Computed values

We ran DFT (r2SCAN) on YO (Fm-3m) and found that its magnetic moment per formula unit is 0.00 μB.

When La4CuMn3O12 (P-1) is calculated with PBE+U, the magnetic moment per formula unit is 10.0 μB.

When ZnSb2Se (R3m) is calculated with HSEsol, the magnetic moment per formula unit is 0.00 μB.

When Mo4Sn (P4/nmm, #129) is calculated with DFT (r2SCAN), the magnetic moment per formula unit is 0.00 μB.

When Fe4Al3 (I4/mmm) is calculated with hybrid DFT (HSE06) (remark: other calculations of this phase find no net moment), the magnetic moment per formula unit is 10.75 μB.

When BaTiTeO6 (P312) is calculated with hybrid DFT (HSE06), the magnetic moment per formula unit is 0.00 μB.

We ran DFT (r2SCAN) on YMgH5 (P4/mmm, #123) and found that its magnetic moment per formula unit is 0.00 μB.

We ran hybrid DFT (HSE06) on NbMoSi4C6 (P3m1, #156) (remark: another spin order may be lower) and found that its magnetic moment per formula unit is 0.87 μB.

When Ba3GaO (Pm-3m, #221) is calculated with DFT (r2SCAN), the magnetic moment per formula unit is 0.8 μB.

When Rb4CdPu3O12 (Im-3m) is calculated with r2SCAN+U, the magnetic moment per formula unit is 0.00 μB.

We ran r2SCAN+U on ZnCo3Fe8O16 (P1, #1) and found that its magnetic moment per formula unit is 19.00 μB.

When Ag2GeSe2S (Cmc21, #36) is calculated with r2SCAN+rVV10, the magnetic moment per formula unit is 0.00 μB.

When Co6NiRh (P-6m2) is calculated with DFT-PBE, the magnetic moment per formula unit is 11.45 μB.

When BiAlTeCl4 (I-4) is calculated with DFT (r2SCAN), the magnetic moment per formula unit is 0.00 μB.

We ran DFT (r2SCAN) on K3BaNb2Mo2O12 (Fdd2, #43) and found that its magnetic moment per formula unit is 0.00 μB.

We ran r2SCANh on BaZr5O11 (P21/c, #14) and found that its magnetic moment per formula unit is 0.00 μB.

We ran optB86b-vdW on PbBi2O4 (P1, #1) and found that its magnetic moment per formula unit is 0.00 μB.

We ran r2SCAN+rVV10 on Cu2ZrCl6 (P-3, #147) and found that its magnetic moment per formula unit is 0.00 μB.

When RbNiBiF6 (Imma, #74) is calculated with DFT (r2SCAN), the magnetic moment per formula unit is 0.00 μB.

We ran vdW-DF-cx on RhCo3 (R-3m, #166) (remark: another spin order may be lower) and found that its magnetic moment per formula unit is 5.30 μB.

When U3Si (I4/mcm) is calculated with MS2, the magnetic moment per formula unit is 0.00 μB.

When B2 YRh (Pm-3m) is calculated with DFT-PBE, the magnetic moment per formula unit is 0.00 μB.

When Mn4Al3Si5 (P4mm, #99) is calculated with DFT (r2SCAN), the magnetic moment per formula unit is 8.84 μB.

When Ba4Al2O7 (R-3m, #166) is calculated with DFT-PBE, the magnetic moment per formula unit is 0.00 μB.

We ran DFT-PBEsol on Fe2Co3Ni (C2/m, #12) (remark: another spin order may be lower) and found that its magnetic moment per formula unit is 10.52 μB.

We ran DFT (r2SCAN) on NdMg2Ag (Fm-3m, #225) (remark: 4f moments left out) and found that its magnetic moment per formula unit is 0.00 μB.

When Ni2Ga2Al (P-3m1) is calculated with DFT-PBEsol, the magnetic moment per formula unit is 0.00 μB.

When Mg6GaSn2 (P-62m, #189) is calculated with DFT (r2SCAN), the magnetic moment per formula unit is 0.00 μB.

We ran DFT (r2SCAN) on VZn3 (Cmcm, #63) (remark: another spin order may be lower) and found that its magnetic moment per formula unit is 1.15 μB.

When Sr4HfO6 (R-3c, #167) is calculated with DFT (r2SCAN), the magnetic moment per formula unit is 0.00 μB.

When Rb2NiVCl6 (Fm-3m, #225) is calculated with DFT-PBE, the magnetic moment per formula unit is 0.00 μB.

When RuNi8 (I4/mmm, #139) is calculated with DFT (LDA), the magnetic moment per formula unit is 4.98 μB.